DFT results

DFT-r2SCAN run on Y4InCBi [Cmcm] finished: ω_p = 1.13 eV, RMS Fermi velocity = 3.48 ×10⁵ m/s, ρλ = 143 ×10⁻¹⁶ Ω m², smallest principal plasma frequency = 0.97 eV, ħω_p (max) = 1.38 eV, product of bulk resistivity and mean free path (ρ_0λ) along the optimal axis = 111 ×10⁻¹⁶ Ω m²
DFT-r2SCAN run on Sc2Ba3P4 [Pnna] finished: mass per unit volume = 3.63 g cm⁻³, E_compound − E_competing phases = 50 meV atom⁻¹, cohesive energy per atom = 4.48 eV/atom
DFT-r2SCAN run on RhAu2Ga8 [C2/m] finished: ω_p = 5.70 eV, RMS Fermi velocity = 8.41 ×10⁵ m/s, ρλ = 13.5 ×10⁻¹⁶ Ω m², smallest principal plasma frequency = 5.40 eV, ħω_p (max) = 6.00 eV, product of bulk resistivity and mean free path (ρ_0λ) along the optimal axis = 12.5 ×10⁻¹⁶ Ω m²
DFT-r2SCAN run on Al2Au2Ba [C2/c] finished: DOS at the Fermi level (SOC included) = 0.34 per eV per atom